First-principles data

derived from HSE06, and from the study of doping limits (r²SCAN, against HSE06's band edges) run on Cu2MgO4 (I4_1/a) finished: doping-limit window width = 2.71 eV